DFT results

When Pt<sub>6</sub>TaW (space group P-6m2) is calculated with SCAN, the unit-cell volume is 119.4 Å³, the number of formula units Z is 1 and the volume per atom is 14.92 Å³.
When BiMn<sub>2</sub>O<sub>6</sub>P (space group Cmcm) is calculated with r²SCAN+U, the unit cell volume is 534.8 Å³ and the number of atoms in the cell is 40.
When niobium disulfide (space group R-3m) is calculated with GFN1-xTB (tight binding), the cell volume (hexagonal axes, 9 atoms) is 144.4 Å³ and the volume per atom is 16.04 Å³.
We ran SevenNet-l3i5 (machine-learned potential) on CuLaSeTe (space group R-3m) and found that its cell volume V (hexagonal axes, Z = 6) is 660.1 Å³.
When CN<sub>3</sub>Ta<sub>2</sub>Ti<sub>2</sub> (space group Pm) is calculated with DFT-r2SCAN, the conventional cell volume (8 atoms) is 84.11 Å³.
When Ba2Ta2O7 (space group Fd-3m) is calculated with MACE-MPA-0+D3(BJ) (machine-learned potential), the conventional cell volume (Z = 8) is 1333 Å³.
When Ga<sub>2</sub>InN<sub>3</sub> (space group I-4m2) is calculated with GFN1-xTB (tight binding), the conventional cell volume is 170.2 Å³ and the number of formula units Z is 2.
We ran DFT-PBE on SrGaSnH (space group P3m1) and found that its volume of the conventional unit cell is 90.43 Å³ and its number of atoms in the cell is 4.
We ran DFT-r2SCAN on half-Heusler BiMgNi and found that its volume of the unit cell is 238.3 Å³ and its number of atoms in the cell is 12.
When AgAuNa<sub>2</sub>Te<sub>2</sub> (space group Amm2) is calculated with DFT-r2SCAN, the conventional cell volume (Z = 8) is 1276 Å³ and the volume per atom is 26.59 Å³.
We ran DFT-r2SCAN on Y2CTe (space group R-3m) and found that its unit-cell volume (hexagonal axes, Z = 3) is 268.9 Å³ and its volume per atom is 22.41 Å³.
When CuPdSn (space group P-62m) is calculated with DFT-r2SCAN, the unit cell volume (Z = 3) is 152.6 Å³.
We ran r²SCAN+rVV10 on Al3CO2 (space group R-3m) and found that its volume of the conventional unit cell (hexagonal axes, 36 atoms) is 397.4 Å³.
When wurtzite indium phosphide (space group P6<sub>3</sub>mc) is calculated with DFT (LDA), the volume of the unit cell is 99.57 Å³ and the number of atoms in the cell is 4.
When ZrTi2PdO (space group I4/mcm) is calculated with DFT-r2SCAN, the conventional cell volume is 293.3 Å³ and the number of formula units Z is 4.
We ran DFT-r2SCAN on Ba3Ga3N5 (space group C2/c) and found that its volume of the conventional unit cell is 1533 Å³ and its number of formula units Z is 8.
We ran revTPSS on Co4 Mn1 Y1 (space group F-43m, #216) and found that its volume of the conventional unit cell (24 atoms) is 322.3 Å³.
We ran HSEsol on ordered Sn<sub>0.625</sub>Si<sub>0.375</sub> (space group Cm) and found that its unit-cell volume is 451.8 Å³ and its number of atoms in the cell is 16.
We ran DFT-PBE on Ge<sub>2</sub>NbSi<sub>2</sub>Ta (space group Cm) and found that its unit cell volume is 189.0 Å³ and its number of formula units Z is 2.
When NaCl-type magnesium selenide is calculated with DFT-r2SCAN, the volume of the unit cell is 163.1 Å³, the number of atoms in the cell is 8 and the volume per atom is 20.39 Å³.
When Zr2Te3I (space group P3m1) is calculated with rev-vdW-DF2, the volume of the unit cell (6 atoms) is 181.7 Å³.
We ran DFT-PBE on LiPtO6Cl (space group P312) and found that its unit cell volume (9 atoms) is 99.05 Å³.
We ran DFT-r2SCAN on BaMg5Sn2 (space group P4/mmm) and found that its volume of the conventional unit cell is 228.4 Å³ and its number of atoms in the cell is 8.
When orthorhombic gallium(III) selenide is calculated with HSE06+D3, the unit-cell volume is 238.0 Å³ and the number of formula units Z is 2.